DFT results

[r2SCAN] monoclinic CsBiO2 in C2/c: quadrupole coupling size (Bi) = 662 MHz, highest NQR line (Bi) = 103 MHz, field gradient Vzz (O) = 8.15 ×10²¹ V/m², field gradient's asymmetry (O) = 0.40, quadrupole coupling size (O) = 5.05 MHz, highest NQR line (O) = 1.47 MHz
[r²SCAN+U] triclinic BaSr2CuF8 in P-1: quadrupole coupling size (Sr) = 29.6 MHz, highest NQR line (Sr) = 4.89 MHz, field gradient Vzz (Cu) = -16.1 ×10²¹ V/m², field gradient's asymmetry (Cu) = 0.13, quadrupole coupling size (Cu) = 85.5 MHz, highest NQR line (Cu) = 42.9 MHz
[r2SCAN] orthorhombic SrMgIn2 in Pnma: quadrupole coupling size (Mg) = 3.04 MHz, highest NQR line (Mg) = 0.889 MHz
[r2SCAN] MnScInS3 in Cmcm: quadrupole coupling size (Sc) = 14.2 MHz, highest NQR line (Sc) = 3.03 MHz, field gradient Vzz (In) = -3.13 ×10²¹ V/m², field gradient's asymmetry (In) = 0.33, quadrupole coupling size (In) = 58.5 MHz, highest NQR line (In) = 9.66 MHz
[r2SCAN] Li2CaTa2O7 in Pnma: quadrupole coupling size (Ca) = 1.83 MHz, highest NQR line (Ca) = 0.389 MHz, field gradient Vzz (Ta) = -15.3 ×10²¹ V/m², field gradient's asymmetry (Ta) = 0.22, quadrupole coupling size (Ta) = 1172 MHz, highest NQR line (Ta) = 250 MHz
[r²SCAN+rVV10] hexagonal La3AuGeSe7 in P63: quadrupole coupling size (Ge) = 8.75 MHz, highest NQR line (Ge) = 1.46 MHz
[r2SCAN] CrTiN in P4/nmm: quadrupole coupling size (Ti) = 3.89 MHz, highest NQR line (Ti) = 0.834 MHz, field gradient Vzz (N) = 0.13 ×10²¹ V/m², field gradient's asymmetry (N) = 0.00, quadrupole coupling size (N) = 0.066 MHz, highest NQR line (N) = 0.049 MHz
[r2SCAN] rhombohedral Na3Ga(SO4)3 in R-3: quadrupole coupling size (S) = 5.35 MHz, highest NQR line (S) = 3.05 MHz
[r2SCAN] tetragonal Hf3Mn2Ni in P4/mmm: quadrupole coupling size (Ni) = 10.8 MHz, highest NQR line (Ni) = 5.40 MHz
[r2SCAN] orthorhombic BaSrAuIn in Amm2: quadrupole coupling size (Sr) = 36.2 MHz, highest NQR line (Sr) = 5.97 MHz, field gradient Vzz (In) = 8.07 ×10²¹ V/m², field gradient's asymmetry (In) = 0.85, quadrupole coupling size (In) = 151 MHz, highest NQR line (In) = 23.6 MHz
[r2SCAN] NaSrAsO4 in Pnma: quadrupole coupling size (Sr) = 56.4 MHz, highest NQR line (Sr) = 9.40 MHz, field gradient Vzz (As) = -3.34 ×10²¹ V/m², field gradient's asymmetry (As) = 0.80, quadrupole coupling size (As) = 25.1 MHz, highest NQR line (As) = 13.8 MHz
[r2SCAN] rhombohedral La3Mg2Sb3O14 in R-3m: quadrupole coupling size (Sb) = 209 MHz, highest NQR line (Sb) = 62.6 MHz
[r2SCAN] trigonal LaPdPt2Si2 in P-3m1: quadrupole coupling size (Pd) = 26.1 MHz, highest NQR line (Pd) = 7.84 MHz, field gradient Vzz (Si) = 3.14 ×10²¹ V/m², field gradient's asymmetry (Si) = 0.00
[r2SCAN] RbPt2S3 in R-3m: quadrupole coupling size (S) = 10.7 MHz, highest NQR line (S) = 5.49 MHz
[r2SCAN] Mg6Ag10Ga in P-31m: quadrupole coupling size (Ga) = 18.1 MHz, highest NQR line (Ga) = 9.05 MHz
[r²SCAN+rVV10] tetragonal SrCaS2 in P4/nmm: quadrupole coupling size (Ca) = 1.16 MHz, highest NQR line (Ca) = 0.248 MHz
[r²SCAN+U] monoclinic La2TiVO6 in P21/c: quadrupole coupling size (Ti) = 3.39 MHz, highest NQR line (Ti) = 0.687 MHz, field gradient Vzz (V) = 0.42 ×10²¹ V/m², field gradient's asymmetry (V) = 0.30, quadrupole coupling size (V) = 0.528 MHz, highest NQR line (V) = 0.112 MHz
[r2SCAN] hexagonal Mg3Ir2In3 in P-62m: quadrupole coupling size (In) = 210 MHz, highest NQR line (In) = 32.4 MHz
[r²SCAN+rVV10] tetragonal NaZn2GaSe4 in I-42m: quadrupole coupling size (Zn) = 7.03 MHz, highest NQR line (Zn) = 2.11 MHz, field gradient Vzz (Ga) = -1.65 ×10²¹ V/m², field gradient's asymmetry (Ga) = 0.00, quadrupole coupling size (Ga) = 6.84 MHz, highest NQR line (Ga) = 3.42 MHz
[r2SCAN] monoclinic KLiPbO3 in P21/m: quadrupole coupling size (Li) = 0.081 MHz, highest NQR line (Li) = 0.041 MHz, field gradient Vzz (Pb) = 23.1 ×10²¹ V/m², field gradient's asymmetry (Pb) = 0.71
[r²SCAN+rVV10] monoclinic C7H4BrNO3 in P21/c: quadrupole coupling size (Br) = 611 MHz, highest NQR line (Br) = 307 MHz
[r2SCAN] LiSr2IO6 in C2/m: quadrupole coupling size (Sr) = 12.1 MHz, highest NQR line (Sr) = 1.96 MHz, field gradient Vzz (I) = 0.21 ×10²¹ V/m², field gradient's asymmetry (I) = 0.36, quadrupole coupling size (I) = 3.45 MHz, highest NQR line (I) = 1.01 MHz
[r2SCAN] Hf2ZrTaN in P4/mmm: quadrupole coupling size (Zr) = 41.3 MHz, highest NQR line (Zr) = 12.4 MHz, field gradient Vzz (Ta) = -4.74 ×10²¹ V/m², field gradient's asymmetry (Ta) = 0.00, quadrupole coupling size (Ta) = 363 MHz, highest NQR line (Ta) = 77.8 MHz
[r²SCAN+U+rVV10] trigonal BaAgMnCl6 in P-31c: quadrupole coupling size (Cl) = 28.3 MHz, highest NQR line (Cl) = 14.5 MHz
[r2SCAN] Fe3Co4Al in P4/mmm: quadrupole coupling size (Al) = 0.205 MHz, highest NQR line (Al) = 0.062 MHz
[r2SCAN] cubic Ba2ZnRhO6 in Fm-3m: quadrupole coupling size (O) = 6.46 MHz, highest NQR line (O) = 1.94 MHz
[r²SCAN+rVV10] C6H10Cl2CuN14 in P21/c: quadrupole coupling size (Cl) = 25.7 MHz, highest NQR line (Cl) = 12.9 MHz
[r²SCAN+rVV10] rhombohedral LiSr2InBr6 in R3: quadrupole coupling size (In) = 30.3 MHz, highest NQR line (In) = 5.05 MHz
[r2SCAN] orthorhombic HfTiSi2 in Pmc21: quadrupole coupling size (Ti) = 4.57 MHz, highest NQR line (Ti) = 0.977 MHz
[r2SCAN] HfTiIn2 in P4/mmm: quadrupole coupling size (Ti) = 17.3 MHz, highest NQR line (Ti) = 3.68 MHz, field gradient Vzz (In) = -13.4 ×10²¹ V/m², field gradient's asymmetry (In) = 0.07, quadrupole coupling size (In) = 250 MHz, highest NQR line (In) = 41.6 MHz
[r2SCAN] trigonal Ba3Ga2TiO8 in P-3m1: quadrupole coupling size (Ti) = 3.70 MHz, highest NQR line (Ti) = 0.792 MHz
[r²SCAN+U] tetragonal SrBiMn2O6 in I4mm: quadrupole coupling size (Bi) = 285 MHz, highest NQR line (Bi) = 47.6 MHz, field gradient Vzz (Mn) = 0.74 ×10²¹ V/m², field gradient's asymmetry (Mn) = 0.56, quadrupole coupling size (Mn) = 5.94 MHz, highest NQR line (Mn) = 1.69 MHz